Calculated properties

titanium technetium oxide TiTcO4 (space group I-4m2) / r²SCAN+U / unit cell volume: 142.9 Å³ / number of formula units Z: 2